Computed values

| Crystal | Space group | Method | Result |
|---|---|---|---|
| La2NiRuB2N2 | P-4m2 | r²SCAN | shortest B–N distance 1.48 Å; shortest Ni–B distance 2.18 Å; shortest Ru–B distance 2.18 Å; shortest La–N distance 2.54 Å |
| SrAgZn2 | Pmn2_1 | r²SCAN | shortest Zn–Zn bond length 2.66 Å; shortest Ag–Zn distance 2.67 Å; shortest Sr–Zn distance 3.35 Å |
| K2Mo2O3(O2)4·4H2O | P-1 | r²SCAN | shortest O–H distance 0.97 Å; shortest O–O bond length 1.46 Å; shortest Mo–O distance 1.70 Å; shortest K–O distance 2.65 Å |
| ZrTaW4 | F-43m | r²SCAN | shortest W–W bond length 2.66 Å; shortest Ta–W distance 3.13 Å; shortest Zr–W distance 3.13 Å |